First-principles data

crystal  symmetry  method  remark  total spin moment per formula unit [μB]
CuNi2IO6  R3, no. 146  HSE06  doubtful: the cells may be in different spin or electronic states, so their differences needn't come from the stated change; another spin order may be lower  2.0
Co3Ge  Fm-3m  GAM  -  4.61
Ti3VSe8  R-3m  r2SCAN+rVV10  -  0.00
La4Se3S  Pm-3m, no. 221  r2SCAN+rVV10  -  0.00
LaYMnRh2  Pmmm, no. 47  PBEsol  another spin order may be lower  3.57
Cs3InO3  P21/c, no. 14  r2SCAN  -  0.00
AgAuCl4  I4/m, no. 87  rev-vdW-DF2  -  0.00
LaZrGe  I4/mmm, no. 139  r2SCAN  -  1.64
Mg2PdSb  Fm-3m, no. 225  r2SCAN+rVV10  -  0.00
Be4Al5V3O16  Pm, no. 6  r2SCAN+U  the magnetic order is undecided  2.00
Mn2NiAuSb2  R3m  LAK  -  9.01
GdNiSb2  P4/nmm, no. 129  r2SCAN  other calculations of this phase find no net moment  7.13
HoRu2Si2  I4/mmm, no. 139  HSE06  other calculations of this phase find no net moment  4.10
PbAu2SeS  P41  r2SCAN+rVV10  -  0.00
Ce2InGe2  P4/mbm, no. 127  r2SCAN  other calculations of this phase find no net moment  1.88
Pb2MnTe4  R-3m  LDA  another spin order may be lower  3.43
TcTeS  F-43m, no. 216  r2SCAN+rVV10  -  0.00
Rb2FeAl3  Pmma, no. 51  r2SCAN  -  0.01
Si2Se  Cmcm  r2SCAN+D4  -  0.00
MgMn2As2  P-3m1  HSE06  -  0.00
Cs2PdCl4  I4/mmm, no. 139  r2SCAN+rVV10  -  0.00
Sc2Se  P4/nmm  r2SCAN  -  0.00
rhombohedral LaFeO3  -  HSEsol  other calculations of this phase find no net moment  5.0
LaMgTiN3  C2/c, no. 15  r2SCAN  -  0.00
BaSrBiInSeS4  Cmc21  r2SCAN+rVV10  -  0.00
Ac2MgSnO6  P21/c, no. 14  r2SCAN  -  0.00
Rb2KBi  P63/mmc  r2SCAN+rVV10  -  0.00
Sr2ZnReO6  Fm-3m  WC  another spin order may be lower  0.97
Sc2NbNi9  P4/mmm, no. 123  r2SCAN  -  0.23
BiInSe3  P321, no. 150  r2SCAN+rVV10  -  0.00
NaAcSiSe4  P21, no. 4  r2SCAN+rVV10  -  0.00
BaSrAg3  Cmcm, no. 63  r2SCAN  -  0.00